| crystal | symmetry | case | method | remark | result |
|---|---|---|---|---|---|
| TlBi5S8 | Cm, No. 8 | - | r²SCAN+rVV10 | - | principal EFG component V_zz at the Tl site -9.31 ×10²¹ V/m²; η_Q(Tl) 0.76 |
| cubic PbSe(100) with a hexagonal CaAgP(10-10) overlayer | - | - | r²SCAN+rVV10 | - | work of separation 1.05 J m-2; shortest interfacial contact distance 2.72 Å |
| magnesite (magnesium carbonate) | - | Al-for-Mg substitution | r²SCAN with HSE06 band edges | further charges may be stable | PL band width W(300 K) for hole capture by the 0 state 0.57 eV |
| PtCrHfO6 | P42nm, No. 102 | - | HSE | - | calculated bandgap 1.55 eV |
| HfPt2Al3 | Pmc21 | - | r²SCAN | - | optical dielectric constant (real part, 633 nm) -1.5; imaginary part of the dielectric constant at a wavelength of 633 nm 23 |
| Sr2ErGaS5 | Cmc21 | - | HSE | 4f levels left out | calculated bandgap 2.88 eV |
| Sr2Ag6InGa | C2/m, No. 12 | - | r²SCAN | - | formation energy -0.19 eV atom⁻¹ |
| Au4InGe | C2/m, No. 12 | - | r²SCAN | - | colour parameter L* 86; a* 1; yellowness (b*) 2; chroma C* 2 |
| scheelite-type CaZnF4 | - | - | r²SCAN | - | valence-band separation E_v1 − E_v2 0.00 eV |
| CaLaFeTaO6 | Pc, No. 7 | - | r²SCAN+U | - | C46 3.4 GPa |
| Sc3Ir7P4 | C2/m, No. 12 | - | r²SCAN | - | colour parameter L* 75; a* 1; yellowness (b*) -1; chroma C* 1 |
| InAl5Sb6 | P3m1, No. 156 | neutral interstitial Al, 48-atom supercell | TASK | - | calculated maximum bandgap in the neighbourhood of the Fermi energy 0.380 eV; calculated energy gap between occupied and unoccupied states 0.000 eV |
| ordered Hg0.5Zn0.5Se | I-42d, No. 122 | at T = 300 K | r²SCAN+rVV10 | - | intragranular κ_lat along the a axis (grain size 100 nm) 0.65 W/m·K; single-grain lattice thermal conductivity κ_l (b axis, 100 nm grain) 0.65 W/m·K; c-axis κ_ph within one 100 nm crystallite 0.69 W/m·K |
| Sc3MgRh4 (01-15) surface | R-3m, No. 166 | - | r²SCAN | - | surface energy σ 1.98 J m-2 |
| Sr4N2HBr | R-3m | - | r²SCAN | doubtful | reciprocal of the direction-averaged inverse hole effective mass 3.308 mₑ |
| LaScPd2Sn2 | P-3m1, No. 164 | - | r²SCAN | - | volume-specific absorption cross-section σ_abs/V of a small sphere in H₂O (400–700 nm) 18 μm²/μm³; volume-specific absorption cross-section σ_abs/V of a small sphere in H₂O (700–1350 nm) 8.2 μm²/μm³ |